At the MS0 level, La₂YSc in Pmmm, orthorhombic (remark: doubtful: it relaxed to a cell whose proportions differ from the given one's by over 8%) shows a unit-cell volume of 129.8 Å³ and a number of formula units Z of 1.